At the PET-MAD, on a structure that it relaxed and DFT didn't level, the (100) surface of PtGa (P213) shows an E$_{ads}$(O) (MLIP relaxation and energy) of 0.61 eV, a CO adsorption energy from relaxation with a machine-learned potential of -1.55 eV and an adsorption energy difference E$_{ads}$(O) − E$_{ads}$(CO) from MLIP relaxations of 2.16 eV.